Within DFT (r2SCAN), Na₂Tm₂US₆ (C2/m) is found to have an energy separation to the next valence band of the same spin of 0.01 eV.
CsMoH₂Cl₈ (P1̄) was studied in r2SCAN+U+rVV10, where its energy separation to the next valence band of the same spin equals 0.35 eV.
Within r2SCAN+U, MnFe₂(PO₄)₃ (Pm) is found to have an energy separation to the next valence band of the same spin of 0.12 eV.
Within r2SCAN+U+rVV10, Cs₂NaCrBr₆ (P3̄m1) is found to have an energy separation to the next valence band of the same spin of 0.07 eV.
Within r2SCAN+rVV10, MnThTe3 (Cmcm) is found to have an energy separation to the next valence band of the same spin of 0.43 eV.
Within r2SCAN+U, NiPO4 (P21/c) is found to have an energy separation to the next valence band of the same spin of 0.00 eV.
Within r2SCAN+rVV10, Tl₃BiPu₂Te₆ (C2/m) is found to have an energy separation to the next valence band of the same spin of 0.03 eV.
KHgCoCl₅ (C2/c) was studied in r2SCAN+U+rVV10, where its energy separation to the next valence band of the same spin equals 0.06 eV.